First-principles data

HSE06 predicts that GdTb(PO₄)₂ (I4̄m2, tetragonal) has a mean free path above which phonons carry half of the heat at room temperature (Boltzmann transport, HSE06) of 62.1 nm, a relative weight of the four-phonon channel in the scattering of phonons that carry heat, from HSE06-based Boltzmann transport at room temperature of 5.7 % and an increase in lattice thermal conductivity on isotopic purification at room temperature (HSE06) of 0.56 %.

HSE06 predicts that Cu₃Mo₂O₈(OH)₂ (P1̄, triclinic) has a mean free path above which phonons carry half of the heat at room temperature (Boltzmann transport, HSE06) of 5.4 nm and a relative weight of the four-phonon channel in the scattering of phonons that carry heat, from HSE06-based Boltzmann transport at room temperature of 31.0 %.